Computed values

When alpha-germanium monotelluride is calculated with MACE-MPA-0 (machine-learned potential), the unit cell volume (hexagonal axes, 6 atoms) is 171.5 Å³.
When SmNiB₄ (Pbam) is calculated with r2SCAN meta-GGA, the unit cell volume is 240.5 Å³ and the number of formula units Z is 4.
We ran GFN1-xTB (tight binding) on Si₇C (P4̄m2) and found that its unit cell volume is 150.6 Å³ and its number of formula units Z is 1.
We ran SevenNet-0 (machine-learned potential) on dicopper oxide (Fm3̄m) and found that its unit cell volume is 139.4 Å³ and its number of formula units Z is 4.
We ran DFT-LDA on WMo3N4 (P3m1) and found that its unit cell volume (16 atoms) is 155.1 Å³.
When Na₂MgSnSi₄O₁₂ (P2/c) is calculated with r2SCAN meta-GGA, the unit cell volume is 442.8 Å³ and the number of atoms in the cell is 40.
When Ca₃PtGa₃Si₂ (P6̄2m) is calculated with r2SCAN meta-GGA, the unit cell volume is 177.5 Å³, the number of formula units Z is 1 and the volume per atom is 19.72 Å³.
When Na₆BaI₈ (Fm3̄m) is calculated with r2SCAN+rVV10, the unit cell volume is 2164 Å³, the number of formula units Z is 4 and the volume per atom is 36.07 Å³.